{"formula": "C₉H₁₃NO₁₀", "sg": "P1̄", "xc": "r2SCAN+rVV10", "enthalpy of formation [eV/atom]": -0.74}